Computed values

Crystal  Symmetry  Case  Method  Result
Al3 Ru1 Zr2  No. 166  -  DFT-PBEsol  ΔE_f -0.60 eV atom⁻¹
Ca1 Ir2 O9 Sr3  No. 14  -  DFT-r2SCAN  magnitude of the Ir spin magnetic moment with spin-orbit coupling 0.74 μB; magnitude of the O spin magnetic moment with spin-orbit coupling 0.14 μB; net spin moment with SOC 3.61 μB per formula unit
BaMn2O(PO4)2  C2  -  r²SCAN+U and HSE06  maximum longitudinal piezoelectric stress coefficient 0.21 C/m²; maximum longitudinal piezoelectric strain coefficient 5.4 pC/N; largest shear piezoelectric modulus d 14.2 pC/N; piezoelectric voltage constant g_33 maximized over crystal orientation 67.4 mV m/N; maximum k_t² 0.6 %; square of the largest thickness-shear coupling factor k 3.7 %
Br3 Sn1 Tl1  No. 161  -  DFT-r2SCAN  r2SCAN band gap before spin-orbit correction 3.00 eV
As1 B2 Mg2 Ni5  No. 127  -  DFT-r2SCAN  interband ε_2 at 0.5 eV 83; interband ε_2 at 0.75 eV 60; interband ε_2 at 1 eV 44; interband ε_2 at 1.25 eV 26; interband ε_2 at 1.5 eV 17; interband ε_2 at 2 eV 19
As1 Mn1 Ru1  No. 189  -  DFT-r2SCAN  mean imaginary part of the interband dielectric function from 800 to 2500 nm 22
Ba5 Sr1 Te6  No. 12  p-type transport  HSE06 with spin–orbit coupling  maximum PF/τ at room temperature 6.0 ×10¹⁰ W/(m K² s); maximum PF/τ at 600 K 19 ×10¹⁰ W/(m K² s); maximum PF/τ at 900 K 34 ×10¹⁰ W/(m K² s)
CsH (100)/ferroelectric orthorhombic HfO2 (100) stack  -  -  r²SCAN+rVV10 with HSE06 band edges  hole barrier from the film into the substrate 3.39 eV; electron barrier from the substrate into the film 0.569 eV
Co2 In1 Y2  No. 71  -  DFT-r2SCAN  ε_1 at 633 nm -1.8; imaginary part of the dielectric function at 633 nm 18
Mg3AgAu12  P4/mmm  -  DFT-r2SCAN  density of states at the Fermi level 0.28 per eV per atom
In1 Mn2 Zr2  No. 65  -  DFT-r2SCAN  In 5p electron count per atom (filled states) 2.5; DOS-weighted average of E − E_F over occupied In 5p states -2.75 eV
Ac2 N6 Np1 Pu1  No. 14  237Np Mössbauer parameters  DFT-r2SCAN  Np Mössbauer isomer shift with respect to NpAl2 -51 mm/s
AgInTe2 (110) covered by TaO2 (101)  -  -  r²SCAN+rVV10  d_min (film–substrate) 2.79 Å; interface dipole barrier -0.763 eV
cubic ZnS (110)/NaI (110) stack  -  -  r²SCAN+rVV10 with HSE06 band edges  hole barrier from the film into the substrate 0.498 eV; electron barrier from the substrate into the film -0.566 eV
Li1 N3 Si2  No. 36  silicon vacancy defect (Vac(Si)), under the most favorable growth conditions for the defect  r²SCAN with HSE06 band edges  formation energy in the +1 charge state with the Fermi level at the valence band maximum 6.77 eV; formation energy in the -3 charge state with the Fermi level at the valence band maximum 14.80 eV; formation energy in the -4 charge state with the Fermi level at the valence band maximum 18.88 eV
In4PAs3  P-4m2  -  GFN1-xTB (tight binding)  atomic volume 27.7 Å³ per atom